When YN2 in C2/c is calculated with DFT-r2SCAN, the average of the 10 shortest interatomic distances from the Y site is 2.571 Å.